We ran DFT-r2SCAN on Ru3 Si2 Zn1 [P4/mmm] and found that its magnetic moment is 0.00 μB/formula unit. We ran r2SCAN+rVV10 on Ir3Te4 [C2/m] and found that its magnetic moment is 0.00 μB/formula unit. We ran DFT-r2SCAN on La2 N2 Ni1 [I4/mmm] and found that its magnetic moment is 0.00 μB/formula unit. We ran DFT-r2SCAN on B1 Se1 [P6_3/mmc] and found that its magnetic moment is 0.00 μB/formula unit. When As7 Fe3 Na2 Ni9 [P-6] is calculated with DFT-r2SCAN, the magnetic moment is 0.00 μB/formula unit. We ran DFT-r2SCAN on BaPdF6 [R-3] and found that its magnetic moment is 0.00 μB/formula unit. When Cu16 Ge8 Mg7 Pd1 Te32 [I-42m] is calculated with r2SCAN+rVV10, the magnetic moment is 0.00 μB/formula unit. When Ag2 Ba1 S2 [R-3m] is calculated with r2SCAN+rVV10, the magnetic moment is 0.00 μB/formula unit. When SiP [P-3m1] is calculated with DFT-HSE06, the magnetic moment is 0.00 μB/formula unit. We ran HSE12 on Ni1 Pd3 Ru4 Si4 [I-42m] (remark: another spin order may be lower) and found that its magnetic moment is 7.24 μB/formula unit. We ran optB88-vdW on Co2 Cu4 Pt1 [P1] (remark: another spin order may be lower) and found that its magnetic moment is 3.27 μB/formula unit. When NaMnF3 [Pnma] is calculated with DFT-r2SCAN, the magnetic moment is 0.00 μB/formula unit. We ran DFT-HSE06 on K8Bi3Ta5O24 [R3] and found that its magnetic moment is 0.00 μB/formula unit. When La7Ag8InO16 [R-3m] is calculated with B3LYP, the magnetic moment is 0.00 μB/formula unit. When Fe1 O4 Se1 [Pmn2_1] is calculated with DFT-r2SCAN (remark: not the ground state), the magnetic moment is 4.00 μB/formula unit. We ran DFT-r2SCAN on Nb2 O8 Ti1 V1 [Cm] (remark: another spin order may be lower) and found that its magnetic moment is 2.09 μB/formula unit. We ran DFT-PBE on Zr2Mn12As7 [P-6] (remark: another spin order may be lower) and found that its magnetic moment is 27.01 μB/formula unit. When K2PdSe2 [Immm] is calculated with DFT-r2SCAN, the magnetic moment is 0.00 μB/formula unit. When LiAgGa2 [I-4m2] is calculated with r2SCAN+rVV10, the magnetic moment is 0.00 μB/formula unit. We ran DFT-r2SCAN on As2 Ba3 O8 [R-3m] and found that its magnetic moment is 0.00 μB/formula unit. We ran DFT (LDA) on Co7 Cu5 [P3m1] (remark: another spin order may be lower) and found that its magnetic moment is 10.44 μB/formula unit. When B2 O5 Ra2 [P2_1/c] is calculated with DFT-r2SCAN, the magnetic moment is 0.00 μB/formula unit. When Mn15 O32 Si8 [P1] is calculated with r2SCAN+U (remark: the magnetic order is undecided), the magnetic moment is 23.00 μB/formula unit. When Ba1 Ca1 Zn2 [Amm2] is calculated with DFT-r2SCAN, the magnetic moment is 0.38 μB/formula unit.